Computed values

Compound & Symmetry & Theory & Contribution of {0001} to the surface area of the equilibrium crystal shape (ECS) [%] \\
\hline
Hf$_{6}$N$_{2}$O & P-31m, no. 162 & r2SCAN & 10.7 \\
HfNbGaC & P-3m1 & r2SCAN & 12.2 \\